First-principles data

The (11$\bar{2}$2) face of hexagonal Cs$_{2}$Pb$_{2}$(CO$_{3}$)TeF$_{2}$ (P$\bar{6}$m2) was studied in r2SCAN (remark: about 0.7 eV less on a face of like energy), where its surface semi-local DFT ionization potential (IP) equals 3.93 eV and its surface electron affinity χ from a semilocal functional equals 2.25 eV. The (001) face of monoclinic Bi$_{2}$Cr$_{5}$O$_{18}$ (C2) was studied in r2SCAN+rVV10, where its surface semi-local DFT ionization potential (IP) equals 8.98 eV and its surface electron affinity χ from a semilocal functional equals 7.12 eV.